First-principles data

Formula	Symmetry	System	Theory	Harmonic heat capacity at 298 K by a learned potential [J/(mol K)]
tetragonal ordered Na<sub>0.5</sub>Li<sub>1.5</sub>ZrF<sub>6</sub>	I4<sub>1</sub>/acd	element: Na	a learned potential, harmonic, at constant volume, on a structure that the potential relaxed and DFT didn't	183.6